Formula; Space group; Method; Result
SrHfCuAs2; I-4m2; GGA-PBEsol; "cell volume (10 atoms) 215.7 Å³; volume per atom 21.57 Å³"
CrIn2ScO6; R3; AM05; "cell volume (hexagonal axes, Z = 3) 348.6 Å³; volume per atom 11.62 Å³"
Al3InAs2P2; P3m1; GGA-PBEsol; "cell volume 182.9 Å³; number of formula units Z 1"
RhBaSi; Pnma; r²SCAN; "cell volume 324.0 Å³; number of atoms in the cell 12; volume per atom 27.00 Å³"
Co2FeSn; P4/mmm; BLYP; cell volume (4 atoms) 57.06 Å³
SnGeSe3S; Pm; PBE+D3(BJ); "cell volume 137.9 Å³; number of atoms in the cell 6"
Sr2Ag; I4/mmm; r²SCAN+rVV10; cell volume (Z = 2) 221.5 Å³
LiBi; P4/mmm; PBE+D3; cell volume (2 atoms) 46.00 Å³